Compound  Space group  Case  Functional  Remark  Result
ZrMgLaO$_x$N$_y$ glass (Zr:Mg:La = 57:29:14, O:N = 50:50)  -  -  r²SCAN+rVV10  a learned potential made the glass  Born effective charge averaged over La atoms 4.25 e; Born effective charge averaged over Mg atoms 2.10 e; Born effective charge averaged over N atoms -3.22 e; Born effective charge averaged over O atoms -2.61 e; Born effective charge averaged over Zr atoms 4.60 e
In$_6$WO$_{12}$  R-3  W(4f7/2) photoemission peak  hybrid DFT (HSE06)  -  binding energy E$_B$ (E$_{VBM}$ = 0) 32.35 eV
Y$_2$Pt$_2$In  P4/mbm  -  PBEsol+SOC  -  resistivity temperature coefficient α at 300 K 0.34 % per K; 77 K resistivity 9.7 μΩ·cm; electrical resistivity ρ at 300 K of a 8 nm wire oriented along the most favourable of the three axes 45 μΩ·cm; current-weighted electron mean free path at 300 K 4.0 nm; transport relaxation time τ$_{tr}$ (Drude model, 300 K) 7.2 fs; κ$_e$ (Wiedemann–Franz, 300 K) 16 W/m·K
KCN  Pmmn  (101) surface, ending in CN over K, from the bulk band edges  hybrid DFT (HSE06)  -  E$_{vac}$ − E$_{VBM}$ 7.3 eV
Hf$_3$Ag  Pm-3n  -  DFT (r2SCAN)  -  Hf 5d PDOS per atom integrated over occupied states 3.1; Hf 5d-band center vs. E$_F$ (occupied states) -1.38 eV; Ag 4d PDOS per atom integrated over occupied states 9.6; Ag 4d-band center vs. E$_F$ (occupied states) -5.34 eV
Tl2PuI2Br4  Immm  -  r²SCAN+rVV10  -  hull distance 71 meV/atom; cohesion energy 3.10 eV per atom; mass density 6.04 g/cc; formation energy with SOC -1.152 eV per atom
AgHg$_2$GaTe$_4$  I-42m  -  r²SCAN+D3(BJ)-ATM+SOC  -  atomic volume 32 Å³/atom
Sr$_2$CaAl$_2$Ge$_2$  Immm  -  DFT (r2SCAN)  -  bulk modulus B$_0$ 45 GPa